We ran r2SCAN meta-GGA on perovskite KO$_{3}$Ta (shear strain of +0.75% between the [110] and [001] directions) and found that its total energy per atom referenced to zero strain is 0.233 meV atom⁻¹ and its shear stress τ is 0.805 GPa.
We ran HSE06 hybrid DFT on Ni3Sn (space group P63/mmc) (+1.6% biaxial strain in the (0001) plane) (remark: without LO-TO splitting) and found that its highest optical phonon frequency at Γ is 265 cm^-1.
We ran r²SCAN+U+rVV10 on Cl$_{2}$CoF$_{2}$Tl$_{2}$ (space group C2/m) and found that its magnitude of the spin contribution to the cobalt magnetic moment in the presence of SOC is 2.55 μB.
When the niobium tungsten ruthenium carbide Nb$_{2}$W$_{2}$RuC$_{5}$ (space group P3m1) is calculated with OFR2, the ΔH$_{f}$ is -0.13 eV/atom.
We ran r²SCAN+rVV10 on C$_{7}$H$_{4}$CdN$_{4}$O$_{3}$ (space group P2$_{1}$/c) and found that its atomic volume is 10.4 A^3/atom.
We ran HSE06 + spin-orbit coupling on holes in silver zinc gallium sulfide AgZn$_{2}$GaS$_{4}$ (space group I$\bar{4}$2m) and found that its highest power factor normalised by the relaxation time at 300 K is 20 ×10¹⁰ W/(m K² s), its highest power factor normalised by the relaxation time at 600 K is 47 ×10¹⁰ W/(m K² s) and its highest power factor normalised by the relaxation time at 900 K is 64 ×10¹⁰ W/(m K² s).
When electrons in α-MgNa$_{2}$Pb is calculated with HSE06 + spin-orbit coupling, the peak thermoelectric power factor per relaxation time at 900 K for a thermopower magnitude of 100 μV/K or more is 55 ×10¹⁰ W/(m K² s).
When a Ni$_{\mathrm{Bi}}$ center in rubidium actinium bismuth sulfide Rb$_{3}$Ac$_{2}$BiS$_{6}$ (space group C2/m) (in the growth regime where the defect forms most readily) is calculated with r²SCAN+rVV10 with HSE06 band edges, the midgap formation energy is 1.73 eV.